First-principles data

compound	symmetry	method	result
Ba₂AgAuBi₂	P6̄m2	r2SCAN+rVV10	interband ε2 at 0.5 eV 6.6; interband ε2 at 0.75 eV 10; interband ε2 at 1 eV 9.4; interband ε2 at 1.25 eV 7.8; interband ε2 at 1.5 eV 8.5; interband ε2 at 2 eV 26
Ti₇TaC₈	Fm3̄m	r2SCAN meta-GGA	interband ε2 at 0.5 eV 12; interband ε2 at 0.75 eV 9.3; interband ε2 at 1 eV 9.2; interband ε2 at 1.25 eV 12; interband ε2 at 1.5 eV 17; interband ε2 at 2 eV 17
ScNiPdSn	F-43m	r2SCAN meta-GGA	interband ε2 at 0.5 eV 42; interband ε2 at 0.75 eV 29; interband ε2 at 1 eV 18; interband ε2 at 1.25 eV 25; interband ε2 at 1.5 eV 22; interband ε2 at 2 eV 13
AgGa4	Cmcm	r2SCAN meta-GGA	interband ε2 at 3 eV 13; interband ε2 at 5 eV 3.6
Ba2Ga3Al4Si	P-4m2	r2SCAN meta-GGA	interband ε2 at 3 eV 18; interband ε2 at 5 eV 5.4
SrCa₂Pd₇B₂	R3̄m	r2SCAN meta-GGA	interband ε2 at 3 eV 8.6; interband ε2 at 5 eV 5.5
Ba₂Mg₃Ga	R3̄m	r2SCAN meta-GGA	interband ε2 at 0.5 eV 81; interband ε2 at 0.75 eV 65; interband ε2 at 1 eV 32; interband ε2 at 1.25 eV 19; interband ε2 at 1.5 eV 17; interband ε2 at 2 eV 14
Ag₉InAl₂	P4/mmm	r2SCAN meta-GGA	interband ε2 at 0.5 eV 29; interband ε2 at 0.75 eV 31; interband ε2 at 1 eV 9.7; interband ε2 at 1.25 eV 7.1; interband ε2 at 1.5 eV 11; interband ε2 at 2 eV 9.1
Mg₂RhPt	Fm3̄m	r2SCAN meta-GGA	interband ε2 at 0.5 eV 15; interband ε2 at 0.75 eV 18; interband ε2 at 1 eV 23; interband ε2 at 1.25 eV 28; interband ε2 at 1.5 eV 26; interband ε2 at 2 eV 17
TaCuAu	P-6m2	r2SCAN meta-GGA	interband ε2 at 0.5 eV 12; interband ε2 at 0.75 eV 13; interband ε2 at 1 eV 17; interband ε2 at 1.25 eV 21; interband ε2 at 1.5 eV 33; interband ε2 at 2 eV 38
SrSc₄Ni₅	P4/mmm	r2SCAN meta-GGA	interband ε2 at 0.5 eV 57; interband ε2 at 0.75 eV 53; interband ε2 at 1 eV 30; interband ε2 at 1.25 eV 14; interband ε2 at 1.5 eV 11; interband ε2 at 2 eV 8.1
Ca₆Ga₅Al	Cmmm	r2SCAN meta-GGA	interband ε2 at 3 eV 9.3; interband ε2 at 5 eV 4.3